DFT results

Experimentally, BeBr2 (Ibam) has a formation enthalpy of -88.4 kcal/mol, or -1.28 eV/atom (298 K). SiS2-type beryllium dibromide was studied in HSE06+D3, where its formation energy from the elements equals -1.09 eV atom⁻¹.
Within HSE06 + spin-orbit coupling, GeIrTe (P2_1/c) is found to have an undoped conductivity σ divided by scattering time τ at 600 K of 2.3e-05 ×10¹⁸ per Ω m s and an undoped conductivity σ divided by scattering time τ at 900 K of 0.0041 ×10¹⁸ per Ω m s.
ScCuIn2 (I4/mmm) was studied in r2SCAN meta-GGA, where its L* equals 82, its CIE 1976 a* coordinate equals -3, its colour coordinate b* equals 2 and its CIELAB chroma C* equals 3.
The (100) face of NdIrSi3 (I4mm) (d_slab = 6.3 Å) was studied in DFT (PBEsol), where its E_surf equals 1.50 J m-2.
SrCaPt2Ga4 (Amm2) was studied in r2SCAN meta-GGA, where its reflectance at 450 nm equals 47 %, its reflectance at 550 nm equals 56 %, its reflectance at 633 nm equals 58 % and its reflectance at 650 nm equals 59 %.
Cl at the S position in 6H-zinc monosulfide (P6_3mc) (on the 2a site, fractional coordinates 0, 0, 0.13) was studied in r2SCAN with HSE06 band edges (remark: further charges may be stable), where its (1+/1-) CTL above the VBM equals 3.29 eV and its (1+/1-) CTL below the CBM equals 0.10 eV.
Within r2SCAN with HSE06 band edges, a Se-on-S antisite in Mg2Zn3SeS4 (I-4m2) (4f site at (0, 0.5, 0.05)) is found to have a (1+/0) CTL above the VBM of 0.01 eV and a (1+/0) CTL below the CBM of 3.52 eV.
TaWV2S8 (Pmm2) was studied in DFT-LDA, where its DOS within ~0.4 eV of E_F equals 0.597 states/eV per atom, its electron spin polarization in an energy window around E_F equals -0.52 % and its maximum spin magnetic moment on a single atom equals 0.279 μ_B.
Pt4AuP (C2/c) was studied in r2SCAN meta-GGA, where its formation energy from the elements equals -0.18 eV atom⁻¹.
ThSbSe (P4/nmm) was studied in r2SCAN+rVV10, where its L* equals 64, its CIE 1976 a* coordinate equals 2, its colour coordinate b* equals -9 and its CIELAB chroma C* equals 9.
Within r2SCAN+rVV10 with HSE06 band edges, the Ba3As2O8 (01-12) [R-3m]/CuGaSe2 (110) [I-42d] interface is found to have a valence-band offset (film minus the substrate) of -3.20 eV and a conduction-band offset (film minus the substrate) of 1.71 eV.
The (0001) surface of Bi8Se7 (P-3m1) (ending in Se over Bi, Se, Bi, Se, Bi, Bi, Se, Bi, Se, Bi, Se, Bi, Bi, Se, Bi, Se, Bi, Se and Bi) was studied in r2SCAN+rVV10, where its work function equals 4.96 eV.
N at the O position in Sr2BiScO6 (P2_1/c) (Wyckoff position 4e at (0.33, 0.21, 0.04)) was studied in HSE06 hybrid DFT, where its (3+/2+) CTL above the VBM equals 1.08 eV, its (3+/2+) CTL below the CBM equals 2.62 eV, its (0/1-) CTL above the VBM equals 2.25 eV and its (0/1-) CTL below the CBM equals 1.45 eV.
Within r2SCAN meta-GGA, the (100) face of Mg2SnO4 (magnesium orthostannate) (P4_122) (terminated by Mg (out of Mg2O2) over 2 O, from the bulk band edges) is found to have a VBM depth below vacuum of 6.20 eV.
Within r2SCAN+U, the (211) face of Cu3Ge2Ta2O12 (Pn-3) (remark: may be polar) is found to have an E_surf of 1.55 J m-2.
Within r2SCAN+rVV10, Sr4SbNTe (Cmcm) (at a temperature of 300 K) is found to have an upper cut-off frequency enclosing 50% of the integrated spectral thermal conductivity κ(ω) for 100 nm grains of 52 cm^-1 and an upper cut-off frequency enclosing 90% of the integrated spectral thermal conductivity κ(ω) for 100 nm grains of 289 cm^-1.